We ran r2SCAN meta-GGA on TlAmMo2O8 (P4/nnc) and found that its hole mass (along c) is 50 m_e.